Simulation summary

At the r2SCAN, against HSE06's band edges level, interstitial Cl in Ruddlesden-Popper SrLa2Al2O7 (I4/mmm) shows a donor CTL below the CB minimum of 3.43 eV, an ionisation energy of the defect's deepest level with respect to the closer band edge of 1.62 eV and an acceptor energy level E_A measured from the top of the valence band of 1.62 eV.
At the r2SCAN+rVV10, against HSE06's band edges level, an interstitial O atom in CdI2-type silicon disulfide (P3̄m1, trigonal) shows a donor CTL below the CB minimum of 2.02 eV and an ionisation energy of the defect's deepest level with respect to the closer band edge of 0.20 eV.
At the r2SCAN, against HSE06's band edges level, Ni on Al's site in InAlP2 (P-4m2) shows a donor CTL below the CB minimum of 2.21 eV, an acceptor energy level E_A measured from the top of the valence band of 0.76 eV and an ionisation energy of the defect's deepest level with respect to the closer band edge of 0.76 eV.
According to r2SCAN, against HSE06's band edges, an interstitial H atom in ordered BeSiSb₀.₅As₁.₅ (C2, monoclinic) has a donor CTL below the CB minimum of 0.85 eV, an acceptor energy level E_A measured from the top of the valence band of 0.55 eV, an ionisation energy of the defect's deepest level with respect to the closer band edge of 0.55 eV and an E_f(H_i⁺, E_F = E_VBM) of 1.43 eV.